Simulation summary

With r2SCAN+U+rVV10 shifted to the HSE06 gap, we obtain for TlMn2Br6 [P-31m] a calculated onset above band gap of 0.26 eV, an onset of direct absorption at 10 per μm of 0.86 eV, a direct absorption at 589 nm of 8.0 per μm and an efficiency of an ideal solar cell 0.5 μm thick by direct absorption of 14.9 %.
Calculations on Sr4AsI5 [C2/m] with r2SCAN+rVV10 shifted to the HSE06 gap yield a calculated onset above band gap of 0.05 eV, an onset of direct absorption at 10 per μm of 3.32 eV, a direct absorption at 589 nm of 0.00 per μm and an efficiency of an ideal solar cell 0.5 μm thick by direct absorption of 9.0 %.
Calculations on Cu2HfTe3 [C2/m] with r2SCAN shifted to the HSE06 gap yield a calculated onset above band gap of 0.24 eV, an onset of direct absorption at 10 per μm of 1.61 eV, a direct absorption at 589 nm of 23 per μm and an efficiency of an ideal solar cell 0.5 μm thick by direct absorption of 14.0 %.
Calculations on CeCl3F [C2/m] with r2SCAN+rVV10 shifted to the HSE06 gap yield a calculated onset above band gap of 0.19 eV, an onset of direct absorption at 10 per μm of 2.40 eV, a direct absorption at 589 nm of 0.00 per μm and an efficiency of an ideal solar cell 0.5 μm thick by direct absorption of 15.7 %.
Calculations on NaAg2PO4 [I-42m] with r2SCAN shifted to the HSE06 gap yield a calculated onset above band gap of 1.67 eV, an onset of direct absorption at 10 per μm of 5.19 eV, a direct absorption at 589 nm of 0.00 per μm and an efficiency of an ideal solar cell 0.5 μm thick by direct absorption of 0.7 %.
With r2SCAN shifted to the HSE06 gap + SOC, we obtain for Pb2SeBr2 [R-3m] a calculated onset above band gap of 0.13 eV, an onset of direct absorption at 10 per μm of 2.42 eV, a direct absorption at 589 nm of 2.7 per μm and an efficiency of an ideal solar cell 0.5 μm thick by direct absorption of 27.6 %.
With r2SCAN+rVV10 shifted to the HSE06 gap, we obtain for Ba2Hf3Se8 [C2/m] a calculated onset above band gap of 0.09 eV, an onset of direct absorption at 10 per μm of 2.81 eV, a direct absorption at 589 nm of 0.39 per μm and an efficiency of an ideal solar cell 0.5 μm thick by direct absorption of 18.7 %.
With r2SCAN shifted to the HSE06 gap, we obtain for Na2Ra2UO2S4 [P-1] a calculated onset above band gap of 0.26 eV, an onset of direct absorption at 10 per μm of 3.07 eV, a direct absorption at 589 nm of 0.00 per μm and an efficiency of an ideal solar cell 0.5 μm thick by direct absorption of 7.1 %.
Calculations on Li5VO(PO4)2 [Ibam] with r2SCAN+U shifted to the HSE06 gap yield a calculated onset above band gap of 0.00 eV, an onset of direct absorption at 10 per μm of 3.07 eV, a direct absorption at 589 nm of 0.00 per μm and an efficiency of an ideal solar cell 0.5 μm thick by direct absorption of 3.0 %.
With r2SCAN shifted to the HSE06 gap, we obtain for Zn2Si2SbAs3 [C2] a calculated onset above band gap of 0.17 eV, an onset of direct absorption at 10 per μm of 2.43 eV, a direct absorption at 589 nm of 2.5 per μm and an efficiency of an ideal solar cell 0.5 μm thick by direct absorption of 25.8 %.
With r2SCAN+rVV10 shifted to the HSE06 gap, we obtain for ZnInGaTeSe3 [P1] a calculated onset above band gap of 0.15 eV, an onset of direct absorption at 10 per μm of 2.95 eV, a direct absorption at 589 nm of 0.83 per μm and an efficiency of an ideal solar cell 0.5 μm thick by direct absorption of 19.3 %.
Calculations on Gd2SiBr2 [P-3m1] with r2SCAN+rVV10 shifted to the HSE06 gap yield a calculated onset above band gap of 0.30 eV, an onset of direct absorption at 10 per μm of 0.75 eV, a direct absorption at 589 nm of 19 per μm and an efficiency of an ideal solar cell 0.5 μm thick by direct absorption of 6.8 %.